DFT results

Formula & Symmetry & Functional & Unit cell volume [Å³] & Number of atoms in the cell \\
\hline
Cs2Er2HfTe6 & C2/m & r2SCAN+rVV10 & 864.2 & 22 \\